Computed values

compound & space group & case & theory & longest distance from O to its first shell of neighbours [Å] & change in volume [%] \\
\hline
ordered PbHf$_{0.5}$Ti$_{0.5}$O$_{3}$ & Imm2 & at a pressure of 8 GPa & DFT-PBEsol & 2.078 & -5.949 \\
CN6O & Pnma & at 3 GPa & r2SCAN+D3(BJ) & 1.216 & -12.92 \\